According to r2SCAN, tetragonal PtPdSc2 (space group P4/mmm) has a width of the hyperbolic range of photon energy of 0.00 eV, a chroma C* of 34, a lightness L* of 74, a redness a* of -1, a yellowness b* of 34 and a least plasma energy over polarisations of 6.63 eV.